CdGaBiSe (space group P-6m2), start: HSE06 | G0W0 from HSE06 with spin-orbit coupling | class margin from G₀W₀ quasiparticle energies: 0.04 eV
cubic SnSr₃ (space group #221), start: HSE06 | G0W0 from HSE06 with spin-orbit coupling | class margin from G₀W₀ quasiparticle energies: 0.00 eV | E_inv (G0W0, negative for inverted bands): -1.11 eV | lasting inversion energy from one-shot GW: 0.00 eV
InGe2As (space group I-42d), start: HSE06 | G0W0 from HSE06 with spin-orbit coupling | class margin from G₀W₀ quasiparticle energies: 0.15 eV | E_inv (G0W0, negative for inverted bands): -0.32 eV | lasting inversion energy from one-shot GW: -0.15 eV